Crystal, Symmetry, Theory, Result
Co11Lu3B4, "P6/mmm, hexagonal", r²SCAN, "electrons per atom (filled shells, B 2p) 2.7; band centre from the Fermi level (filled shells, B 2p) -4.21 eV"
V5Li9Si2O16, "P-1, triclinic", r2SCAN+U, "electrons per atom (filled shells, V 3d) 3.2; band centre from the valence band top (filled shells, V 3d) -2.50 eV; electrons per atom (filled shells, Si 3p) 0.8; band centre from the valence band top (filled shells, Si 3p) -6.49 eV; electrons per atom (filled shells, O 2p) 5.1; band centre from the valence band top (filled shells, O 2p) -4.40 eV"
ZnBaO2, "Cmcm, orthorhombic", r²SCAN, "electrons per atom (filled shells, Ba 5p) 5.9; band centre from the valence band top (filled shells, Ba 5p) -11.10 eV; electrons per atom (filled shells, Zn 3d) 9.9; band centre from the valence band top (filled shells, Zn 3d) -4.99 eV; electrons per atom (filled shells, O 2p) 5.4; band centre from the valence band top (filled shells, O 2p) -1.88 eV"
RuGdO3, "Pnma, orthorhombic", r²SCAN, "electrons per atom (filled shells, Gd 5d) 1.2; band centre from the valence band top (filled shells, Gd 5d) -5.09 eV; electrons per atom (filled shells, Gd 4f) 7.1; band centre from the valence band top (filled shells, Gd 4f) -4.25 eV; electrons per atom (filled shells, Ru 4d) 6.3; band centre from the valence band top (filled shells, Ru 4d) -2.75 eV"